Simulation summary

crystal; symmetry; method; formation energy [eV per atom]; experiment
Dy2MnPtO6; P21/c; r2SCAN+U; -2.68; -
MgCu; Pm-3m; r2SCAN; -0.06; -
Nb2Re2S7Te; Pm; rVV10; -0.86; -
orthorhombic SiS2; Ibam; HSE06; -0.76; formation enthalpy -250.6 kJ/mol, or -0.8658 eV/atom (298 K)
Hf3PtSe8; P-3m1; BEEF-vdW; -1.08; -
TlPuSn2Cl8; P-1; r2SCAN+U; -1.55; -
Y4Co4SiGe3; I4mm; r2SCAN; -0.65; -
Mg2Ga2SeS4; P-3m1; r2SCAN+rVV10; -1.16; -